First-principles data

Ag1 Pt2 V1 (P4/mmm) was studied in r2SCAN, where its mean Bader atomic volume of vanadium equals 9.1 Å³, its mean Bader atomic volume of platinum equals 18.3 Å³ and its mean Bader atomic volume of silver equals 15.3 Å³.
H at an interstitial site in P1 S4 Sb1 (P1̄) was studied in r2SCAN+rVV10 with HSE06 band edges, where its PL band width W(300 K) for electron capture by the 0 state equals 0.49 eV.
Within r2SCAN, Cr1 Ni14 Si1 (P4/mmm) is found to have an EFG Vzz (Cr) of -0.44 ×10²¹ V/m², an EFG asymmetry parameter η at the Cr site of 0.00, a magnitude of CQ(Cr) of 1.61 MHz, a position of the highest-frequency peak in the chromium NQR spectrum of 0.806 MHz, an EFG Vzz (Si) of -0.21 ×10²¹ V/m² and an EFG asymmetry parameter η at the Si site of 0.00.
Within r2SCAN+rVV10 shifted to the HSE06 gap, Br4 K1 S1 Ta1 (C2) is found to have a long-wavelength index of refraction of 2.16, an electronic contribution to the dielectric constant of 4.65, a refractive index n (λ = 589 nm) of 2.30, a long-wavelength birefringence of 0.152, an optical anisotropy Δn (589 nm) of 0.184 and an Abbe number of 10.